ZnAgBa2 (#123)
functional: r2SCAN meta-GGA
remark: metallic, and in good metals electrons carry most of the heat
ratio of bulk to shear moduli (K/G): 1.80
speed of longitudinal sound waves: 2.77 km s⁻¹
v_t: 1.56 km s⁻¹
average acoustic velocity: 1.74 km s⁻¹
Debye temperature: 160 K
κ_L,min: 0.31 W/mK

RbBSe3 (P21/c)
functional: r²SCAN+rVV10
ratio of bulk to shear moduli (K/G): 1.79
speed of longitudinal sound waves: 2.82 km s⁻¹
v_t: 1.60 km s⁻¹
average acoustic velocity: 1.77 km s⁻¹
Debye temperature: 177 K
κ_L,min: 0.38 W/mK

Pr2(HPO3)3·H2O (P21/c)
functional: r2SCAN meta-GGA
ratio of bulk to shear moduli (K/G): 1.98
speed of longitudinal sound waves: 4.93 km s⁻¹
v_t: 2.71 km s⁻¹
average acoustic velocity: 3.02 km s⁻¹
Debye temperature: 392 K
κ_L,min: 1.1 W/mK

LaCaPTe (#160)
functional: r²SCAN+rVV10
ratio of bulk to shear moduli (K/G): 1.60
speed of longitudinal sound waves: 4.65 km s⁻¹
v_t: 2.71 km s⁻¹
average acoustic velocity: 3.01 km s⁻¹
Debye temperature: 289 K
κ_L,min: 0.58 W/mK

Al2Au4Sc3 (#12)
functional: r2SCAN meta-GGA
remark: metallic, and in good metals electrons carry most of the heat
ratio of bulk to shear moduli (K/G): 2.48
speed of longitudinal sound waves: 4.13 km s⁻¹
v_t: 2.12 km s⁻¹
average acoustic velocity: 2.37 km s⁻¹
Debye temperature: 267 K
κ_L,min: 0.66 W/mK

columbite Nb2CuO6
functional: r2SCAN meta-GGA
ratio of bulk to shear moduli (K/G): 1.97
speed of longitudinal sound waves: 6.27 km s⁻¹
v_t: 3.45 km s⁻¹
average acoustic velocity: 3.85 km s⁻¹
Debye temperature: 510 K
κ_L,min: 1.5 W/mK

Mn3Sm2Sb4S12 (#2)
functional: r2SCAN meta-GGA
ratio of bulk to shear moduli (K/G): 1.70
speed of longitudinal sound waves: 4.05 km s⁻¹
v_t: 2.33 km s⁻¹
average acoustic velocity: 2.58 km s⁻¹
Debye temperature: 274 K
κ_L,min: 0.61 W/mK

BiSb3Te6 (#8)
functional: r²SCAN+rVV10
ratio of bulk to shear moduli (K/G): 1.56
speed of longitudinal sound waves: 2.91 km s⁻¹
v_t: 1.71 km s⁻¹
average acoustic velocity: 1.90 km s⁻¹
Debye temperature: 175 K
κ_L,min: 0.34 W/mK

Y2GeBr2 (#166)
functional: r²SCAN+rVV10
ratio of bulk to shear moduli (K/G): 1.63
speed of longitudinal sound waves: 3.36 km s⁻¹
v_t: 1.95 km s⁻¹
average acoustic velocity: 2.17 km s⁻¹
Debye temperature: 211 K
κ_L,min: 0.43 W/mK

Sc6CN2 (#12)
functional: r2SCAN meta-GGA
remark: metallic, and in good metals electrons carry most of the heat
ratio of bulk to shear moduli (K/G): 1.65
speed of longitudinal sound waves: 7.24 km s⁻¹
v_t: 4.19 km s⁻¹
average acoustic velocity: 4.65 km s⁻¹
Debye temperature: 544 K
κ_L,min: 1.3 W/mK

Ba2PdSe (Cmcm)
functional: r²SCAN+rVV10
remark: metallic, and in good metals electrons carry most of the heat
ratio of bulk to shear moduli (K/G): 1.83
speed of longitudinal sound waves: 3.26 km s⁻¹
v_t: 1.83 km s⁻¹
average acoustic velocity: 2.04 km s⁻¹
Debye temperature: 188 K
κ_L,min: 0.37 W/mK

ScInW2O8 (P-3m1)
functional: r²SCAN+U
ratio of bulk to shear moduli (K/G): 2.00
speed of longitudinal sound waves: 3.56 km s⁻¹
v_t: 1.95 km s⁻¹
average acoustic velocity: 2.17 km s⁻¹
Debye temperature: 247 K
κ_L,min: 0.60 W/mK

Fe3BO6 (#62)
functional: r²SCAN+U
ratio of bulk to shear moduli (K/G): 2.10
speed of longitudinal sound waves: 8.26 km s⁻¹
v_t: 4.46 km s⁻¹
average acoustic velocity: 4.98 km s⁻¹
Debye temperature: 697 K
κ_L,min: 2.1 W/mK

TiCrAg (P4/nmm)
functional: r2SCAN meta-GGA
remark: metallic, and in good metals electrons carry most of the heat
ratio of bulk to shear moduli (K/G): 1.81
speed of longitudinal sound waves: 5.10 km s⁻¹
v_t: 2.87 km s⁻¹
average acoustic velocity: 3.20 km s⁻¹
Debye temperature: 380 K
κ_L,min: 0.96 W/mK

Cu2CdSiS4 (Pmn21)
functional: r2SCAN meta-GGA
ratio of bulk to shear moduli (K/G): 2.62
speed of longitudinal sound waves: 5.31 km s⁻¹
v_t: 2.67 km s⁻¹
average acoustic velocity: 3.00 km s⁻¹
Debye temperature: 334 K
κ_L,min: 0.83 W/mK

C14H11Br2N (#4)
functional: r²SCAN+rVV10
ratio of bulk to shear moduli (K/G): 2.76
speed of longitudinal sound waves: 2.97 km s⁻¹
v_t: 1.47 km s⁻¹
average acoustic velocity: 1.65 km s⁻¹
Debye temperature: 224 K
κ_L,min: 0.68 W/mK

ordered ZnSnAs1.5P0.5 (#5)
functional: r²SCAN+rVV10
ratio of bulk to shear moduli (K/G): 1.80
speed of longitudinal sound waves: 4.69 km s⁻¹
v_t: 2.65 km s⁻¹
average acoustic velocity: 2.95 km s⁻¹
Debye temperature: 303 K
κ_L,min: 0.66 W/mK

Pd6RhCr (#123)
functional: r2SCAN meta-GGA
remark: metallic, and in good metals electrons carry most of the heat
ratio of bulk to shear moduli (K/G): 2.68
speed of longitudinal sound waves: 4.93 km s⁻¹
v_t: 2.46 km s⁻¹
average acoustic velocity: 2.76 km s⁻¹
Debye temperature: 335 K
κ_L,min: 0.91 W/mK

PtRh5Sc6 (#65)
functional: r2SCAN meta-GGA
remark: metallic, and in good metals electrons carry most of the heat
ratio of bulk to shear moduli (K/G): 3.25
speed of longitudinal sound waves: 5.12 km s⁻¹
v_t: 2.39 km s⁻¹
average acoustic velocity: 2.69 km s⁻¹
Debye temperature: 313 K
κ_L,min: 0.84 W/mK

ScNiZn11 (C2/m)
functional: r2SCAN meta-GGA
remark: metallic, and in good metals electrons carry most of the heat
ratio of bulk to shear moduli (K/G): 2.06
speed of longitudinal sound waves: 4.82 km s⁻¹
v_t: 2.62 km s⁻¹
average acoustic velocity: 2.92 km s⁻¹
Debye temperature: 358 K
κ_L,min: 0.95 W/mK

Ge2ON2 (#36)
functional: r2SCAN meta-GGA
ratio of bulk to shear moduli (K/G): 0.78
speed of longitudinal sound waves: 5.23 km s⁻¹
v_t: 3.60 km s⁻¹
average acoustic velocity: 3.92 km s⁻¹
Debye temperature: 495 K
κ_L,min: 1.2 W/mK

La5Co4 (C2/m)
functional: r2SCAN meta-GGA
remark: metallic, and in good metals electrons carry most of the heat
ratio of bulk to shear moduli (K/G): 1.88
speed of longitudinal sound waves: 2.80 km s⁻¹
v_t: 1.56 km s⁻¹
average acoustic velocity: 1.74 km s⁻¹
Debye temperature: 176 K
κ_L,min: 0.38 W/mK

ZnAg2Ba8 (#12)
functional: r2SCAN meta-GGA
remark: metallic, and in good metals electrons carry most of the heat
ratio of bulk to shear moduli (K/G): 1.92
speed of longitudinal sound waves: 2.13 km s⁻¹
v_t: 1.18 km s⁻¹
average acoustic velocity: 1.32 km s⁻¹
Debye temperature: 110 K
κ_L,min: 0.20 W/mK

Al3Ga2NiY3 (#189)
functional: r2SCAN meta-GGA
remark: metallic, and in good metals electrons carry most of the heat
ratio of bulk to shear moduli (K/G): 1.29
speed of longitudinal sound waves: 6.00 km s⁻¹
v_t: 3.70 km s⁻¹
average acoustic velocity: 4.08 km s⁻¹
Debye temperature: 452 K
κ_L,min: 1.0 W/mK

Al2PtIrFe2Mn2 (#115)
functional: r2SCAN meta-GGA
remark: metallic, and in good metals electrons carry most of the heat
ratio of bulk to shear moduli (K/G): 2.41
speed of longitudinal sound waves: 4.95 km s⁻¹
v_t: 2.56 km s⁻¹
average acoustic velocity: 2.87 km s⁻¹
Debye temperature: 358 K
κ_L,min: 0.99 W/mK

ordered Ba0.75Sr0.25MgF4 (#8)
functional: r2SCAN meta-GGA
ratio of bulk to shear moduli (K/G): 1.91
speed of longitudinal sound waves: 5.01 km s⁻¹
v_t: 2.78 km s⁻¹
average acoustic velocity: 3.10 km s⁻¹
Debye temperature: 381 K
κ_L,min: 1.0 W/mK

Mn2YbGe2 (#139)
functional: r2SCAN meta-GGA
remark: metallic, and in good metals electrons carry most of the heat
ratio of bulk to shear moduli (K/G): 1.46
speed of longitudinal sound waves: 4.18 km s⁻¹
v_t: 2.50 km s⁻¹
average acoustic velocity: 2.76 km s⁻¹
Debye temperature: 313 K
κ_L,min: 0.74 W/mK

In6LaSr (#123)
functional: r2SCAN meta-GGA
remark: metallic, and in good metals electrons carry most of the heat
ratio of bulk to shear moduli (K/G): 1.69
speed of longitudinal sound waves: 3.42 km s⁻¹
v_t: 1.96 km s⁻¹
average acoustic velocity: 2.18 km s⁻¹
Debye temperature: 215 K
κ_L,min: 0.45 W/mK

Sn3Ru4Mg (#139)
functional: r2SCAN meta-GGA
remark: metallic, and in good metals electrons carry most of the heat
ratio of bulk to shear moduli (K/G): 1.81
speed of longitudinal sound waves: 5.59 km s⁻¹
v_t: 3.15 km s⁻¹
average acoustic velocity: 3.50 km s⁻¹
Debye temperature: 415 K
κ_L,min: 1.0 W/mK

Al4CdO7 (#15)
functional: r2SCAN meta-GGA
ratio of bulk to shear moduli (K/G): 2.81
speed of longitudinal sound waves: 7.39 km s⁻¹
v_t: 3.63 km s⁻¹
average acoustic velocity: 4.08 km s⁻¹
Debye temperature: 528 K
κ_L,min: 1.5 W/mK

In2GeTe (I-42d)
functional: r²SCAN+rVV10
ratio of bulk to shear moduli (K/G): 2.18
speed of longitudinal sound waves: 3.63 km s⁻¹
v_t: 1.94 km s⁻¹
average acoustic velocity: 2.16 km s⁻¹
Debye temperature: 202 K
κ_L,min: 0.41 W/mK

Pd4HfMg3 (#139)
functional: r2SCAN meta-GGA
remark: metallic, and in good metals electrons carry most of the heat
ratio of bulk to shear moduli (K/G): 3.34
speed of longitudinal sound waves: 4.33 km s⁻¹
v_t: 2.00 km s⁻¹
average acoustic velocity: 2.26 km s⁻¹
Debye temperature: 264 K
κ_L,min: 0.72 W/mK